Simulation summary

Task: estimate the r2SCAN result for ordered Sr0.25Ca0.75Sn3 in P4/mmm.
Answer: reflectance (450 nm) 80 %, reflectance (550 nm) 85 %, reflectance (633 nm) 84 % and reflectance (650 nm) 83 %

Q: What does LDA give for TiMgNa2Se4 in I-4 (at 1 GPa) (remark: doubtful: it relaxed to a cell whose proportions differ from the given one's by over 8%)?
A: The calculated smallest direct gap is 1.918 eV.

Q: What does LDA (VWN) give for La2CSe in P63/mmc?
A: The calculated band gap is 0.0 eV.

Task: estimate the r2SCAN with HSE06 band edges result for a native N interstitial (N_i) in α-NaFeO2-type HfSrN2 in R-3m (remark: further charges may be stable).
Answer: zero phonon line (hole capture at charge -1) 0.84 eV and relaxation energy (hole capture at charge -1) 0.65 eV

Task: estimate the r2SCAN result for Cu3GeO2(PO4)2 in P21/m (at 300 K).
Answer: median free path (heat carriers) 16 nm and median speed (heat carriers) 2.5 km/s

Task: estimate the r2SCAN+U+rVV10 result for FeSi2O6 in C2/c.
Answer: hole density of states mass 6.7 m_e, effective density of valence states at 300 K 4.4e+20 per cm³ and distance to the next valence band of its spin 0.00 eV

Task: estimate the HSE06+D3 result for NaB15 in Imma.
Answer: formation energy -0.1 eV per atom

Q: What does r2SCAN give for ordered Cs0.5K0.25Na0.25Sn in Cmcm?
A: The volume is 43 Å³ per atom.

Q: What does r2SCAN give for Mo2NpNaO8 in I-4?
A: The formation energy is -2.6 eV per atom.

Task: estimate the r2SCAN result for WRu4NiAl2 in R-3m (+1.2% biaxial strain in the (10-10) plane).
Answer: volume 14 Å³ per atom

Q: What does r2SCAN+U give for LiMnTiF6 in P321?
A: The Curie Weiss temperature is -6.6 K.

Q: What does PET-MAD-S 1.6 (machine-learned potential) give for Ag2CdZrS4 in I-42m (-0.5% biaxial strain in the (100) plane)?
A: The energy relative to the unstrained cell is 0.103 meV/atom and the mean in-plane stress, positive in tension is -0.146 GPa.

Q: What does r2SCAN give for Mo2VTi in F-43m?
A: The reflectance (450 nm) is 56 %, the reflectance (550 nm) is 57 %, the reflectance (633 nm) is 58 % and the reflectance (650 nm) is 58 %.

Task: estimate the r2SCAN+rVV10 result for a neutral vacant Te site (VTe) in ordered Cd0.5Zn0.5Te0.25Se0.75 in C2 (Te-rich).
Answer: unrelaxed formation energy 3.99 eV and change of net moment 0.0 μB

Task: estimate the SevenNet-l3i5 (machine-learned potential) result for ordered CdSn2Se2.5S0.5 in Cmmm (remark: doubtful: it includes the strain energy of another functional's geometry).
Answer: formation energy -0.4 eV per atom

Task: estimate the r2SCAN result for Sn2Rh2Ba2N in C2/m.
Answer: bulk modulus 52 GPa

Q: What does r2SCAN+rVV10 give for RhLiK2Cl6 in P-3m1 (remark: has imaginary modes; without LO-TO splitting)?
A: The highest zone-center phonon is 369 cm⁻¹.

Q: What does DD-RSH-CAM with spin-orbit coupling give for InCsTe2 in C2/c (on the r2SCAN+rVV10 structure)?
A: The calculated band gap is 2.7 eV.
In experiments on InCsTe2 (I4/mcm), the band gap is 2.16 eV.

Q: What does r2SCAN give for Fe2ScB2 in I4/mmm?
A: The nearest neighbours (B–B) is 1.84 Å, the nearest neighbours (Fe–B) is 2.17 Å and the nearest neighbours (Sc–B) is 2.56 Å.

Q: What does r2SCAN+U+rVV10 give for hohmannite (Fe2O(SO4)2·8H2O) in P-1?
A: The elastic constant (C45) is 3.3 GPa, the elastic constant (C46) is 5.9 GPa and the elastic constant (C56) is -1.4 GPa.

Q: What does r2SCAN+SOC give for mobile holes (h⁺) in ZrCr2O8 in P-3m1?
A: The Seebeck coefficient at 300 K (doping 1e+18 per cm³) is 784 μV/K, the Seebeck coefficient at 300 K (doping 1e+19 per cm³) is 586 μV/K, the Seebeck coefficient at 300 K (doping 1e+20 per cm³) is 388 μV/K and the Seebeck coefficient at 300 K (doping 1e+21 per cm³) is 195 μV/K.

Q: What does r2SCAN give for CuMnTi6 in I4/mmm?
A: The mean Bader basin volume (Ti) is 14.5 Å³, the mean Bader basin volume (Mn) is 18.7 Å³ and the mean Bader basin volume (Cu) is 17.4 Å³.

Q: What does r2SCAN give for Y2Pt6ZnB in R-3m?
A: The mean Bader charge (Y) is 1.88 e, the mean Bader charge (Pt) is -0.76 e, the mean Bader charge (Zn) is 0.42 e and the mean Bader charge (B) is 0.40 e.

Q: What does r2SCAN give for Ag3CuNi in P-3?
A: The volume is 15 Å³ per atom.

Task: estimate the r2SCAN result for Ru10Nb5TiB4 in P4/m (remark: metallic, and in good metals electrons carry most of the heat).
Answer: bulk over shear modulus 1.80, longitudinal sound speed 7.06 km/s, transverse sound speed 3.99 km/s, mean sound speed 4.44 km/s, Debye temperature 560 K and minimum lattice thermal conductivity 1.5 W/(m K)

Q: What does HSE06+D3(BJ) give for C8H7ClO2Ru in P-1 (+3% biaxial strain in the (001) plane, other dimensions held)?
A: The calculated smallest direct gap is 4.019 eV.

Q: What does PBEsol+SOC give for ZrTe3 in P21/m?
A: The electron phonon coupling lambda is 0.36, the three lowest branches share of lambda is 23 %, the superconducting temperature is 0.00 K, the superconducting temperature anisotropic is 0.14 K, the Sommerfeld coefficient with phonon enhancement is 3.7 mJ/(K² mol of formula units) and the states of both spins at Fermi level is 0.29 per eV per atom.
When ZrTe3 (P21/m) is measured, the superconducting temperature is 2 K (monoclinic).

Q: What does r2SCAN give for MnPrSi2 in Cmcm?
A: The plasma frequency is 1.84 eV, the rms Fermi velocity is 2.82 ×10⁵ m/s, the resistivity times mean free path is 44.1 ×10⁻¹⁶ Ω m², the lowest plasma frequency is 1.56 eV, the highest plasma frequency is 2.09 eV and the resistivity times mean free path along best axis is 35.0 ×10⁻¹⁶ Ω m².

Q: What does HSE06 give for Li5(PO4)F2 in Amm2?
A: The calculated least direct gap is 8.73 eV and the calculated band gap with spin-orbit coupling is 8.29 eV.

Task: estimate the r2SCAN result for Os3Sr2B5 in C2.
Answer: electrons per atom (filled shells, Os 5d) 7.0, band centre from the Fermi level (filled shells, Os 5d) -3.38 eV, electrons per atom (filled shells, B 2p) 2.6 and band centre from the Fermi level (filled shells, B 2p) -4.31 eV

Task: estimate the r2SCAN result for Cu8Ga2Al in C2/m.
Answer: reflectance (450 nm) 57 %, reflectance (550 nm) 60 %, reflectance (633 nm) 70 % and reflectance (650 nm) 73 %

Task: estimate the r2SCAN result for PbCaRbF7 in Cmcm.
Answer: quadrupole coupling size (Ca) 1.59 MHz, highest NQR line (Ca) 0.314 MHz, field gradient Vzz (Pb) 4.69 ×10²¹ V/m² and field gradient's asymmetry (Pb) 0.88